DFT results

Ag$_7$Zr$_6$F$_{31}$ (space group R$\bar{3}$, no. 148); DFT (r2SCAN); energy above hull: 0.0 meV/atom; cohesive energy: 5.01 eV/atom; density: 5.73 g/cm³
Li2NbF6 (space group P-31m); DFT (r2SCAN); energy above hull: 2 meV/atom; cohesive energy: 4.91 eV/atom; density: 3.79 g/cm³
Y$_3$NTe$_3$ (space group Pnma, no. 62); r2SCAN+rVV10; energy above hull: 39 meV/atom; cohesive energy: 5.37 eV/atom; density: 5.75 g/cm³; formation energy with spin-orbit coupling: -1.744 eV/atom
Li$_6$ZnBr$_8$ (space group Fm$\bar{3}$m, no. 225); DFT (r2SCAN); energy above hull: 18 meV/atom; cohesive energy: 3.02 eV/atom; density: 3.79 g/cm³
Rb$_3$LiPtO$_4$ (space group C2/c, no. 15); DFT (r2SCAN); energy above hull: 0.0 meV/atom; cohesive energy: 3.68 eV/atom; density: 5.36 g/cm³; formation energy with spin-orbit coupling: -1.375 eV/atom
AgPuS$_2$ (space group P2$_1$/m, no. 11); DFT (r2SCAN); energy above hull: 34 meV/atom; cohesive energy: 4.37 eV/atom; density: 6.97 g/cm³; formation energy with spin-orbit coupling: -1.343 eV/atom
DyTm2N3 (space group P-3m1); DFT (r2SCAN) (remark: 4f levels left out); energy above hull: 6 meV/atom; density: 10.74 g/cm³
TlCu2TcCl8 (space group P-1); r2SCAN+rVV10; energy above hull: 41 meV/atom; cohesive energy: 3.27 eV/atom; density: 4.04 g/cm³; formation energy with spin-orbit coupling: -0.941 eV/atom
Fe$_4$Te$_3$Se (space group P1, no. 1); r2SCAN+rVV10; energy above hull: 0.0 meV/atom; cohesive energy: 3.91 eV/atom; density: 5.94 g/cm³; formation energy with spin-orbit coupling: -0.170 eV/atom
CuTiF$_6$ (space group P$\bar{1}$, no. 2); r2SCAN+U; energy above hull: 0.0 meV/atom; density: 3.70 g/cm³
Pu(TeO$_3$)$_2$ (space group P2$_1$/c, no. 14); r2SCAN+U; energy above hull: 2 meV/atom; density: 7.17 g/cm³
Y2CuO4 (space group Cmce); DFT (r2SCAN); energy above hull: 19 meV/atom; cohesive energy: 6.32 eV/atom; density: 5.80 g/cm³
NaNiRhCl$_6$ (space group P$\bar{3}$1c, no. 163); r2SCAN+U; energy above hull: 13 meV/atom; density: 3.30 g/cm³
Sc3Au3Sb4 (space group I-43d); DFT (r2SCAN); energy above hull: 47 meV/atom; cohesive energy: 3.94 eV/atom; density: 9.01 g/cm³; formation energy with spin-orbit coupling: -0.702 eV/atom
BaSr$_3$S$_4$ (space group Cmmm, no. 65); r2SCAN+rVV10; energy above hull: 16 meV/atom; cohesive energy: 5.01 eV/atom; density: 3.84 g/cm³
Bi$_2$SiO$_5$ (space group C2/c, no. 15); DFT (r2SCAN); energy above hull: 49 meV/atom; cohesive energy: 4.88 eV/atom; density: 7.43 g/cm³; formation energy with spin-orbit coupling: -1.818 eV/atom